{"compound": "PtSc6O12", "space_group": "R-3", "system": "absolute temperature 600 K", "method": "DFT (r2SCAN)", "κ_lat [W/mK]": 2.3, "phonon thermal conductivity of the isotopically pure crystal [W/mK]": 2.3, "lattice contribution to the thermal conductivity with 100 nm grains [W/mK]": 2.1, "thermal diffusivity α (lattice only) [mm²/s]": 0.67, "C_V/V [MJ/(m³ K)]": 3.39, "heat-capacity-weighted mean anharmonic linewidth relative to frequency (%)": 7.6}
{"compound": "Y3Sc2Zn3", "space_group": "Immm", "method": "DFT (r2SCAN)", "bulk modulus B_0 [GPa]": 62}
{"compound": "CuI", "space_group": "P-3m1", "system": "conduction electrons", "method": "HSE06+SOC", "highest power factor normalised by the relaxation time at 300 K [×10¹⁰ W/(m K² s)]": 2.1, "highest power factor normalised by the relaxation time at 600 K [×10¹⁰ W/(m K² s)]": 9.1, "highest power factor normalised by the relaxation time at 900 K [×10¹⁰ W/(m K² s)]": 26}
{"compound": "BaO3", "space_group": "Aea2", "system": "absolute temperature 300 K", "method": "DFT (r2SCAN)", "frequency below which phonons contribute 50% of κ_L [1/cm]": 45, "frequency below which phonons contribute 90% of κ_L [1/cm]": 93}
{"compound": "ordered Bi2Se1.5S1.5", "space_group": "Pmc2_1", "system": "nitrogen at the sulfur position, Wyckoff site 2a, (x, y, z) = (0, 0.31, 0.87), atomic chemical potentials minimizing the defect formation energy", "method": "r²SCAN+rVV10 with HSE06 band edges", "remark": "further charges may be stable", "defect formation energy E^f for a mid-gap Fermi level [eV]": 2.83}
{"compound": "Ac2PtO4", "space_group": "Cmce", "method": "DFT (r2SCAN)", "E_hull [meV/atom]": 32, "cohesion energy [eV atom⁻¹]": 6.19, "density ρ [g/cc]": 10.24, "formation energy per atom including spin-orbit coupling [eV atom⁻¹]": -2.740}
{"compound": "Sr2Pb", "space_group": "Pnma", "method": "HSE06+SOC", "intrinsic carrier concentration n_i at T = 300 K [per cm³]": 8.5e+16, "intrinsic carrier concentration n_i at T = 600 K [per cm³]": 1.2e+18, "intrinsic carrier concentration n_i at T = 900 K [per cm³]": 7.6e+18}
{"compound": "Tl6Fe3Cl14", "space_group": "P1", "method": "r²SCAN+U+rVV10", "shortest Fe–Cl distance [Å]": 2.20, "shortest Tl–Cl distance [Å]": 3.01}
{"compound": "thoreaulite (SnTa2O6)", "system": "zinc interstitial", "method": "r²SCAN, against HSE06's band edges", "depth ΔE of the deepest defect level from the closer of E_c and E_v [eV]": 0.49}
{"compound": "Sc4IrZnGa2", "space_group": "R-3m", "system": "(0001) surface plane, half a layer of Zn termination above Sc", "method": "DFT (r2SCAN)", "perpendicular relaxation of the outermost zinc atoms away from the slab's central plane [Å]": -0.33}
{"compound": "Pd2AuBi", "space_group": "Fm-3m", "method": "r²SCAN+rVV10", "bulk modulus B_0 [GPa]": 142}
{"compound": "LuZn3P3", "space_group": "P6_3/mmc", "method": "DFT (r2SCAN)", "E_hull [meV/atom]": 0.0, "cohesion energy [eV atom⁻¹]": 3.41, "density ρ [g/cc]": 5.83}
{"compound": "GaN", "system": "pair made of calcium at the gallium position and arsenic at the nitrogen position", "method": "hybrid DFT (HSE06)", "remark": "As_N–Ca_Ga(+4) can rearrange into a lower defect; As_N–Ca_Ga(+4) may not be converged; As_N–Ca_Ga can rearrange into a lower defect; the host may rearrange around As_N–Ca_Ga(+4)", "(3+/4+) thermodynamic transition level above the valence band edge [eV]": 0.17, "(3+/4+) thermodynamic transition level below the conduction band edge [eV]": 3.03}
{"compound": "Y2Zr2N3", "space_group": "C2/m", "method": "r²SCAN with the coupling to phonons", "electronic heat capacity coefficient calculated with r2SCAN, after any correction for spin-orbit interaction [mJ/(mol K²)]": 7.37}
{"compound": "La2PTe", "space_group": "R-3m", "method": "r²SCAN+rVV10", "modulus of elasticity in shear [GPa]": 38.5, "Young's modulus [GPa]": 97.2, "Poisson's ratio ν": 0.26, "density ρ [g/cc]": 5.94, "K [GPa]": 68.7, "universal anisotropic index": 1.5}
{"compound": "ordered In0.5Al2.5N2As", "space_group": "R3", "system": "biaxially strained by +1.6% in the (0001) plane", "method": "DFT (r2SCAN)", "lowest optical-branch frequency at the BZ center (negative for an imaginary mode) [1/cm]": 93.24, "ε_∞ (isotropic average)": 6.377, "mean long-wavelength refractive index": 2.525}
{"compound": "ordered Cd0.8Zn0.2Se", "space_group": "R3m", "system": "fluorine at the selenium position, Wyckoff site 3a, (x, y, z) = (0, 0, 0.65), atomic chemical potentials minimizing the defect formation energy", "method": "r²SCAN+rVV10 with HSE06 band edges", "remark": "further charges may be stable", "E_form at the VBM (q = +1) [eV]": -0.09, "E_form at the VBM (q = -1) [eV]": 2.85}
{"compound": "Mo5Ru3Al2", "space_group": "P4/mmm", "method": "DFT (r2SCAN)", "formation energy per atom [eV atom⁻¹]": -0.29}
{"compound": "DyHg", "space_group": "Pm-3m", "method": "DFT (r2SCAN)", "spectral position of the reflectivity minimum [nm]": 630, "reflectivity at the bottom of the spectral dip [%]": 48}
{"compound": "K2Ag3Br5", "space_group": "C2/m", "method": "WC", "remark": "doubtful", "hole effective mass (harmonic mean over directions) [m₀]": 1.732}
{"compound": "RaAl2Se4", "space_group": "I422", "method": "r²SCAN+rVV10", "V_zz(Se) [×10²¹ V/m²]": -13.4, "EFG asymmetry parameter η at the Se site": 0.35}
{"compound": "FeTiTe", "space_group": "F-43m", "system": "electrons", "method": "r²SCAN+SOC", "remark": "The undoped crystal's own electrons and holes change the coefficient by 10 μV/K or more up to 10¹⁸ per cm³ at 900 K, and the second set's often at heavier doping and lower temperature too. Those values hang on the gap, and on giving electrons and holes the same relaxation time. r2SCAN usually makes a gap too narrow", "highest power factor normalised by the relaxation time at 300 K [×10¹⁰ W/(m K² s)]": 11, "highest power factor normalised by the relaxation time at 600 K [×10¹⁰ W/(m K² s)]": 41, "highest power factor normalised by the relaxation time at 900 K [×10¹⁰ W/(m K² s)]": 73}
{"compound": "Tl2B2Se7", "space_group": "C2/c", "system": "absolute temperature 300 K", "method": "r²SCAN+rVV10", "median speed of heat-carrying phonons along the lowest-κ direction [km s⁻¹]": 0.92, "median phonon lifetime (heat-carrying modes, minimum-κ direction) [ps]": 16}
{"compound": "SrPbSe2", "space_group": "P4/mmm", "method": "PET-OMat-S (machine-learned potential)", "bulk modulus B_0 [GPa]": 42}
{"compound": "La2Mg3Ag9", "space_group": "C222", "method": "DFT (r2SCAN)", "D(E_F) [per eV per atom]": 0.45}
{"compound": "Li(NH3)BH4", "space_group": "P2_12_12_1", "method": "r²SCAN+rVV10", "modulus of elasticity in shear [GPa]": 3, "Young's modulus [GPa]": 9}
{"compound": "MnS2", "space_group": "Pnnm", "method": "DFT (r2SCAN)", "perceptual lightness L*": 73, "a* (CIELAB colour)": -4, "CIE b*": -1, "C*": 4}
{"compound": "Pd2ZnAl8", "space_group": "C2/m", "method": "DFT (r2SCAN)", "ω_p [eV]": 5.07, "rms band velocity at the Fermi level [×10⁵ m/s]": 8.87, "figure of merit ρ_0λ [×10⁻¹⁶ Ω m²]": 18.1, "minimum plasma energy ħω_p [eV]": 4.55, "max. plasma freq. [eV]": 5.73, "resistivity × MFP along the best axis [×10⁻¹⁶ Ω m²]": 14.3}
{"compound": "Mg3Zr4", "space_group": "I4/mmm", "method": "DFT (r2SCAN)", "formation energy per atom [eV atom⁻¹]": -0.01}
{"compound": "MnCo2Zn2", "space_group": "R-3m", "method": "DFT (r2SCAN)", "avg. Im ε_inter for λ from 800 to 2500 nm": 15}
{"compound": "Zr2FePtBi2", "space_group": "I-42d", "system": "at 300 K", "method": "DFT (r2SCAN)", "κ_lat [W/mK]": 6.8, "phonon thermal conductivity of the isotopically pure crystal [W/mK]": 6.8, "lattice contribution to the thermal conductivity with 100 nm grains [W/mK]": 4.0, "thermal diffusivity α (lattice only) [mm²/s]": 3.7, "C_V/V [MJ/(m³ K)]": 1.85, "heat-capacity-weighted mean anharmonic linewidth relative to frequency (%)": 0.67}
{"compound": "GeSb2Te4", "system": "ultrathin sheet", "method": "DFT (r2SCAN)", "a-axis lattice constant [Å]": 4.243, "separation of the outermost nuclei along the surface normal [Å]": 11.12}